Computed values

| formula | space group | case | experiment | theory | remark | result |
|---|---|---|---|---|---|---|
| WSi2(110) contact to ML α-In2Se3 (octahedral In down) | - | - | - | r²SCAN+rVV10 | the sheet didn't stay whole | unrelaxed interfacial cleavage energy 1.326 J m⁻²; interlayer distance 2.468 Å; contact work function 4.289 eV |
| Li2PtO3 | C2/m | - | - | r²SCAN shifted to the HSE06 gap | - | optical absorption edge at 1 μm⁻¹ (direct transitions only) 4.01 eV; theoretical blueshift of the absorption onset from the bandgap 0.27 eV; optical absorption edge at 10 μm⁻¹ (direct transitions only) 4.18 eV; absorption coefficient at 589 nm from direct transitions 0.00 per μm; ideal solar conversion efficiency of a 0.5 micron thick PV cell without phonon-assisted absorption 0.1 % |
| Be2Ge2AsP3 | C2 | - | - | r2SCAN | - | hull distance 4 meV per atom; cohesive energy per atom 3.86 eV/atom; volumetric mass density 3.81 g/cm3 |
| half-Heusler ScPdSb | F-43m | CB electrons | - | r²SCAN+SOC | The undoped crystal's own electrons and holes change the coefficient by 10 μV/K or more up to 10¹⁸ per cm³ at 300 K, up to 10¹⁹ at 600 K and up to 10²⁰ at 900 K, and the second set's often at heavier doping and lower temperature too. Those values, of which some even have their sign reversed, hang on the gap, and on giving electrons and holes the same relaxation time. HSE06 gives these bands a gap of 0.40 eV | thermopower at 600 K for a doping level of 1e+18 cm⁻³ 40 uV/K; thermopower at 600 K for a doping level of 1e+19 cm⁻³ -148 uV/K; thermopower at 600 K for a doping level of 1e+20 cm⁻³ -290 uV/K; thermopower at 600 K for a doping level of 1e+21 cm⁻³ -120 uV/K |
| Mg2ZnMoO6 | R3 | - | - | r2SCAN | - | ab-plane effective electron mass 1.9 m₀; conduction-band effective mass along c 16 m₀ |
| double perovskite Ca3TeO6 | - | calcium-site neodymium, site 4e at 0.23 0.05 0.74 | - | HSE06 | 4f levels left out | (+/-) transition level above the valence band 4.45 eV; (+/-) transition level below the conduction band 1.00 eV |
| Ti10Sn3Sb3 | P-62m | - | - | PBEsol | - | volumetric mass density 6.76 g/cm3; formation energy with respect to competing phases 16 meV per atom; density of states at the Fermi energy 1.00 per eV per atom |
| MgV4O10 | Amm2 | vanadium-site chromium (8-fold site), 12.5% Cr | - | r2SCAN | - | lattice parameter a 11.16 Å; b 3.596 Å; unit cell dimension c 10.04 Å; average distance from the dopant atom to the nearest neighboring atom 1.543 Å; atomic volume change ΔΩ/Ω0 -0.201 % |
| V4O7F5 | P1 | - | - | r²SCAN+U | - | theoretical Eg 1.24 eV |
| WFe3Ir4 | C2/m | - | - | r2SCAN | - | average net Bader charge per W atom 1.11 e; average net Bader charge per Fe atom 0.70 e; average net Bader charge per Ir atom -0.80 e |
| YPd2Ag | P4/mmm | - | - | r2SCAN | - | absorption cross section per unit volume of a small sphere in water from 400 to 700 nm 14 μm²/μm³; absorption cross section per unit volume of a small sphere in water from 700 to 1350 nm 3.9 μm²/μm³ |
| Li2Ti6O13 | C2/m | oxygen-site fluorine, site 4i at 0.16 0 0.9 | - | r²SCAN with HSE06 band edges | further charges may be stable | N_unpaired (q = +1) 0.00; N_unpaired (q = 0) 1 |
| AgCu6In | P-6m2 | neutral hydrogen in an interstitial position, 24-atom cell | - | BEEF-vdW | - | electronic density of states near the Fermi level (within about 0.4 eV) 0.247 states/eV per atom |
| V2O3 | Pna21 | - | - | r²SCAN+U | - | net magnetization 0.60 μ_B/atom |
| PdAl2 | Fm-3m | - | - | r2SCAN | - | average volume per atom 17.1 Å^3/atom |
| Lu2Cu2O5 | Pna21 | - | - | r²SCAN and HSE06 | - | wavenumber of the most intense infrared band 422 cm^-1; band strength A of the most intense IR absorption 1358 km/mol; summed IR intensity ΣI_IR 5482 km/mol; highest LO frequency of the IR-active modes 648 cm^-1 |
| CrNi9Al2 | P4/mmm | - | - | r2SCAN | - | average volume per atom 10.9 Å^3/atom |
| Sr2NiGa | R3m | - | - | r²SCAN+rVV10 | - | ħω_p (intraband, unscreened) 3.91 eV; lowest of the three principal unscreened plasma energies 2.87 eV; lowest plasmon energy ħω_pl 4.99 eV; width of the transparency window above the plasmon 0.00 eV; quasi-static Q_LSPR (−ε1/ε2) at 633 nm 0.90; solar energy absorption of an opaque layer 37 % |
| Ir7NiSn3Ge | Cm | - | - | SevenNet-l3i5 (machine-learned potential) | - | Hill-averaged shear modulus GH 44.84 GPa; VRH Young's modulus 125.3 GPa; highest Γ-point phonon frequency of the simulation cell 232.4 cm^-1; E_mix (ref. Ir7NiGe4 and Ir7NiSn4, both C2/m) 11.88 meV per atom; Poisson's ratio (Voigt–Reuss–Hill average) 0.398; polycrystalline longitudinal sound velocity 4.065 km/s |
| Heusler Ni2HfAl | - | - | - | r2SCAN | - | intermediate principal plasma energy normalized to the largest 1; integrated solar absorptance A_sol of an optically flat surface 46 %; daylight transmittance at a film thickness of 10 nm 33 %; quasi-static Q_LSPR (−ε1/ε2) at 633 nm 0.00; reflectance R at λ = 633 nm 33 %; reflectivity difference ΔR between polarisations at λ = 633 nm 0 points |
| MnFe4Co2Pd | I4/mmm | - | - | PBEsol | - | lattice parameter a 5.734 Å; unit cell dimension c 5.727 Å; volumetric mass density 8.865 g/cm3; mean nearest-neighbour (NN) spacing 2.482 Å |
| ZrS2 | P21/m | - | ZrS2 (P-3m1): band gap = 1.7 eV | r²SCAN+SOC | - | SOC-corrected r2SCAN band gap 1.34 eV |
| 211 MAX phase Ta2AlC | - | - | - | B3LYP | the same as without the splitting, since it is a metal in B3LYP | highest vibrational frequency at Γ including longitudinal-transverse optical splitting 653 cm^-1 |
| CsMnCl3·2H2O | Pcca | - | ordered moment = 4 μB (for Mn, 0 K, neutron diffraction) | HSE06 | - | largest absolute integrated magnetization in any Mn atomic sphere 4.29 Bohr magnetons |